Compound, Symmetry, Case, Method, Remark, Result
SrCoGe2, #166, -, DFT-r2SCAN, -, magnitude of the Co quadrupole coupling constant 57.7 MHz; highest nuclear quadrupole resonance frequency of cobalt 12.4 MHz; electric field gradient Vzz at Ge 4.55 ×10²¹ V/m²; electric field gradient asymmetry η at the germanium nucleus 0.00; magnitude of the Ge quadrupole coupling constant 21.6 MHz; highest nuclear quadrupole resonance frequency of germanium 3.59 MHz
Ba2Mn3As2O2, #139, "(001) surface plane, Ba-terminated, with MnO2 beneath", DFT-r2SCAN, -, work function Φ 2.28 eV
CoNi2, #12, -, DFT-r2SCAN, -, total magnetic moment per atom 1.10 μB per atom
PON, P32, -, DFT-r2SCAN, -, average Bader charge of P 3.81 e; average Bader charge of O -1.61 e; average Bader charge of N -2.20 e
KLiSnS2, #12, -, DFT-HSE06, -, computed direct band gap 2.43 eV; computed energy gap including spin-orbit interaction 2.42 eV; computed Eg^dir (with SOC) 2.42 eV
La3AgO6, #10, silver interstitial, r²SCAN with HSE06 band edges, further charges may be stable, number of unpaired electrons (q = +3) 0.00; number of unpaired electrons (q = +2) 1; number of unpaired electrons (q = +1) 0.00; number of unpaired electrons (q = 0) 1; number of unpaired electrons (q = -1) 0.00
HoCo2Si2, #139, "(103) surface plane, Co-terminated, with Si beneath", DFT-r2SCAN, -, isotropic part of the surface stress tensor (positive for tension) -0.1 N/m
LaCu2Al3, #191, -, PET-OMat-S (machine-learned potential), without LO-TO splitting, highest Γ-point phonon frequency 386 cm⁻¹